First-principles data

Formula; Space group; Functional; Remark; Result
Ca8ZnSnO10; R-3m; MACE-MPA-0 (machine-learned potential); -; "cell volume V (hexagonal axes, 60 atoms) 838.3 Å³; volume per atom 13.97 Å³"
Mo8VSc7Ba16O48; I4/mmm, #139; r2SCAN+U; -; "unit cell volume 2189 Å³; number of atoms in the cell 160; volume per atom 13.68 Å³"
PbB2O3F2; Pba2, #32; r2SCAN+rVV10; -; "unit-cell volume (Z = 2) 168.5 Å³; volume per atom 10.53 Å³"
Cu2RaGeSe2S2; P3121, #152; r2SCAN meta-GGA; -; "cell volume (Z = 3) 575.5 Å³; volume per atom 23.98 Å³"
La4B3C4; P2/m, #10; r2SCAN meta-GGA; -; cell volume (Z = 1) 188.0 Å³
La4Sc2O; I4/mmm; HSE06 hybrid DFT; -; "unit cell volume (14 atoms) 439.9 Å³; volume per atom 31.42 Å³"
FePtNi; P3m1; MACE-MPA-0 (machine-learned potential); -; "volume of the conventional unit cell 39.72 Å³; number of atoms in the cell 3"
WNb3S8; R3m, #160; r2SCAN+rVV10; -; conventional cell volume (hexagonal axes, Z = 3) 692.3 Å³
methane; I-43m, #217; HSE06+D3; doubtful: two programs disagree under rev-vdW-DF2; unit cell volume (Z = 2) 93.83 Å³
Ru2AsP3; Pm, #6; r2SCAN meta-GGA; -; "unit cell volume 90.84 Å³; number of formula units Z 1"
Tl2SnO3; Pnma; r2SCAN meta-GGA; -; "unit-cell volume 525.8 Å³; number of atoms in the cell 24"
Cu6Pd5Pt; Cmmm, #65; DFT (PBEsol); -; "unit-cell volume 312.5 Å³; number of atoms in the cell 24"
1T-hafnium(IV) telluride; -; r2SCAN+rVV10; -; "unit cell volume 92.58 Å³; number of formula units Z 1"
Ir2V3Ti3; R32, #155; r2SCAN meta-GGA; -; "unit-cell volume (hexagonal axes) 348.7 Å³; number of formula units Z 3; volume per atom 14.53 Å³"
AlLuLa2O6; C2/m, #12; LAK; -; cell volume V (20 atoms) 262.0 Å³
silver(I) telluride; Cmcm, #63; DFT (PBEsol); -; unit cell volume (Z = 4) 299.7 Å³